r2SCAN+rVV10 predicts that PdZrTe2 (space group P21/c, #14) has a Zr quadrupolar coupling magnitude of 32.3 MHz and a frequency of the uppermost Zr NQR line of 8.78 MHz.
r2SCAN meta-GGA gives Sc2MgAu (space group P4/mmm, #123) a Mg quadrupolar coupling magnitude of 5.13 MHz and a frequency of the uppermost Mg NQR line of 1.54 MHz.
r2SCAN+U predicts that Ba4MnSb3O12 (space group Im-3m, #229) has a Sb quadrupolar coupling magnitude of 247 MHz and a frequency of the uppermost Sb NQR line of 74.2 MHz.
r2SCAN meta-GGA gives La2MgIr4Si3 (space group P-4m2, #115) a Mg quadrupolar coupling magnitude of 2.05 MHz and a frequency of the uppermost Mg NQR line of 0.615 MHz.
r2SCAN meta-GGA predicts that Sr2LaZn6 (space group P6/mmm, #191) has a La quadrupolar coupling magnitude of 46.2 MHz, a frequency of the uppermost La NQR line of 9.90 MHz, a principal component of the electric field gradient at the zinc site of 7.25 ×10²¹ V/m², a ηQ(Zn) of 0.22, a Zn quadrupolar coupling magnitude of 21.4 MHz and a frequency of the uppermost Zn NQR line of 6.36 MHz.
r2SCAN+U gives CuMgMn3O8 (space group C2/m) a Mg quadrupolar coupling magnitude of 6.97 MHz and a frequency of the uppermost Mg NQR line of 2.09 MHz.
r2SCAN+U predicts that Mg2Cr2O7 (space group C2/m, #12) has a Cr quadrupolar coupling magnitude of 2.64 MHz and a frequency of the uppermost Cr NQR line of 1.40 MHz.
r2SCAN+rVV10 gives (C4H10O2N)Cl·H2O (space group P1, #1) a Cl quadrupolar coupling magnitude of 5.47 MHz and a frequency of the uppermost Cl NQR line of 2.90 MHz.
r2SCAN meta-GGA predicts that LiGaSiO4 (space group Pna21, #33) has a Ga quadrupolar coupling magnitude of 5.13 MHz, a frequency of the uppermost Ga NQR line of 2.84 MHz, a principal component of the electric field gradient at the silicon site of -0.93 ×10²¹ V/m² and a ηQ(Si) of 0.43.
r2SCAN+rVV10 predicts that C11H13BrO (space group P21, #4) has a Br quadrupolar coupling magnitude of 541 MHz and a frequency of the uppermost Br NQR line of 271 MHz.
r2SCAN meta-GGA gives Ta4NiGa (space group I422, #97) a Ni quadrupolar coupling magnitude of 11.6 MHz, a frequency of the uppermost Ni NQR line of 5.78 MHz, a principal component of the electric field gradient at the gallium site of 3.10 ×10²¹ V/m², a ηQ(Ga) of 0.00, a Ga quadrupolar coupling magnitude of 12.8 MHz and a frequency of the uppermost Ga NQR line of 6.40 MHz.
r2SCAN+U gives KLi2UCl6 (space group C2/c, #15) a Li quadrupolar coupling magnitude of 0.023 MHz and a frequency of the uppermost Li NQR line of 0.012 MHz.
r2SCAN meta-GGA predicts that Ba2CaF6 (space group Immm, #71) has a Ca quadrupolar coupling magnitude of 1.15 MHz and a frequency of the uppermost Ca NQR line of 0.245 MHz.
r2SCAN meta-GGA gives CaCoC2 (space group Cc, #9) a Co quadrupolar coupling magnitude of 114 MHz and a frequency of the uppermost Co NQR line of 22.2 MHz.
r2SCAN meta-GGA gives Ni2Pt2Cu (space group Immm) a Cu quadrupolar coupling magnitude of 4.27 MHz and a frequency of the uppermost Cu NQR line of 2.20 MHz.
r2SCAN meta-GGA gives RbBa2(N3)5 (space group P2/c) a Ba quadrupolar coupling magnitude of 18.4 MHz and a frequency of the uppermost Ba NQR line of 10.6 MHz.